First-principles data

1. Rb2KYCl6 [P2_1/c, monoclinic]: r2SCAN+SOC valence spin splitting 0.00 meV, valence spin splitting coefficient α 0.00 eV Å, conduction spin splitting 0.00 meV, conduction spin splitting coefficient α 0.00 eV Å
2. Ba3BiP [P2_1/c, monoclinic]: r2SCAN+SOC valence spin splitting 0.00 meV, valence spin splitting coefficient α 0.00 eV Å, conduction spin splitting 0.00 meV, conduction spin splitting coefficient α 0.00 eV Å
3. C8H8Ag2N6O7S [Cc, monoclinic]: r2SCAN+SOC valence spin splitting 8 meV, conduction spin splitting 4 meV
4. Na3InAs2 [P21/c]: r2SCAN+SOC valence spin splitting 0.00 meV, valence spin splitting coefficient α 0.00 eV Å, conduction spin splitting 0.00 meV, conduction spin splitting coefficient α 0.00 eV Å
5. KCdScCl6 [P-31c, trigonal]: r2SCAN+SOC valence spin splitting 0.00 meV, valence spin splitting coefficient α 0.00 eV Å, conduction spin splitting 0.00 meV, conduction spin splitting coefficient α 0.00 eV Å
6. K2SiO3 (potassium metasilicate) [Cmce, orthorhombic]: r2SCAN+SOC valence spin splitting 0.00 meV, valence spin splitting coefficient α 0.00 eV Å, conduction spin splitting 0.00 meV, conduction spin splitting coefficient α 0.00 eV Å
7. Li4PoO5 [P-1, triclinic]: r2SCAN+SOC valence spin splitting 0.00 meV, valence spin splitting coefficient α 0.00 eV Å, conduction spin splitting 0.00 meV, conduction spin splitting coefficient α 0.00 eV Å
8. Rb2TaSBr5 [I4mm, tetragonal]: r2SCAN+SOC valence spin splitting 0.00 meV, conduction spin splitting 0.00 meV
9. Tl2Hg3S4 [C2/c, monoclinic]: r2SCAN+SOC valence spin splitting 0.00 meV, valence spin splitting coefficient α 0.00 eV Å, conduction spin splitting 0.00 meV, conduction spin splitting coefficient α 0.00 eV Å
10. PdS2 (palladium disulfide) [P2_1/c, monoclinic]: r2SCAN+SOC valence spin splitting 0.00 meV, valence spin splitting coefficient α 0.00 eV Å, conduction spin splitting 0.00 meV, conduction spin splitting coefficient α 0.00 eV Å
11. CsCuS6 [P-1]: r2SCAN+SOC valence spin splitting 0.00 meV, valence spin splitting coefficient α 0.00 eV Å, conduction spin splitting 0.00 meV, conduction spin splitting coefficient α 0.00 eV Å
12. C12H19NO7 [P2_1, monoclinic]: r2SCAN+SOC valence spin splitting 2 meV, conduction spin splitting 0.00 meV
13. RbK2Al3F12 [R-3m, rhombohedral]: r2SCAN+SOC valence spin splitting 0.00 meV, valence spin splitting coefficient α 0.00 eV Å, conduction spin splitting 0.00 meV, conduction spin splitting coefficient α 0.00 eV Å